Formula & Symmetry & Theory & Tensile strain at the peak stress [%] & Ideal tensile strength along c [GPa] \\
\hline
VY6O12 & R-3 & r2SCAN meta-GGA & 8 & 12.2 \\